Simulation summary

Compound  Symmetry  System  Method  Result
ordered Bi2Se0.5S2.5  C2/m, #12  electron transport  HSE06 + SOC  thermopower S with 1e+18 carriers/cm³ at 600 K -358 uV/K; thermopower S with 1e+19 carriers/cm³ at 600 K -291 uV/K; thermopower S with 1e+20 carriers/cm³ at 600 K -125 uV/K
ThOSe  P4/nmm, #129  p-type conduction  HSE06 + SOC  thermopower S with 1e+18 carriers/cm³ at 600 K 493 uV/K; thermopower S with 1e+19 carriers/cm³ at 600 K 301 uV/K; thermopower S with 1e+20 carriers/cm³ at 600 K 150 uV/K; thermopower S with 1e+21 carriers/cm³ at 600 K 53 uV/K